Calculated properties

Task: estimate the r2SCAN result for Sb₄O₇ (space group P-1, triclinic).
Answer: shear modulus 40.6 GPa, Young's modulus 96.2 GPa, Poisson ratio 0.19, density 6.08 g/cm³, hydrostatic bulk modulus 44.8 GPa and universal anisotropy index 1.3

Q: What does Meep, on r2SCAN with the gap of HSE06 give for P₂Te₂O₉ (space group Cc, monoclinic)?
A: The efficiency of a flat lens's zone at 532 nm is 21.6 %.

Task: estimate the r2SCAN result for tricopper arsenide (space group Pmmn, orthorhombic).
Answer: width of hyperbolic range 0.00 eV and mean interband ε2 from 800 to 2500 nm 41

Q: What does r2SCAN give for Ca₂S₅O (space group C2, monoclinic)?
A: The mean electron effective mass is 0.98 electron masses.